DFT results

crystal, symmetry, theory, maximum absolute local magnetic moment on Fe (atomic-sphere integration) [μB], maximum absolute local magnetic moment on Mo (atomic-sphere integration) [μB], maximum absolute local magnetic moment on O (atomic-sphere integration) [μB]
Sr3FeMoO7, I4mm, HSE06, 3.91, 0.41, 0.16